Computed values

cubic yttrium(III) oxide (#206), complex of a substitutional aluminum impurity at the yttrium site and a substitutional germanium impurity at the yttrium site by PBE0 (remark: the host may rearrange around Al_Y–Ge_Y(+3)) → transition level above valence band (+3/+2) 0.78 eV
rhombohedral Al1 Au4 Ca1 In2 (#166) by r2SCAN → mean Bader charge (Ca) 1.45 e, mean Bader charge (Au) -1.10 e, mean Bader charge (In) 0.57 e, mean Bader charge (Al) 1.80 e
orthorhombic Hf1 N4 Sc3 (#65) by G0W0@r2SCAN → lifetime of electrons at 2 eV by G0W0 6.6 fs, inelastic mean free path of electrons at 2 eV by G0W0 5.3 nm, inelastic mean free path of electrons at 5 eV by G0W0 0.8 nm
FeNiSi4 (P4/mmm) by r2SCAN → largest atomic moment 0.74 μB, magnetisation 0.00 T, size of the spin polarisation at Fermi level 0.00 %, lead of parallel spins over the best other order -21 meV per magnetic atom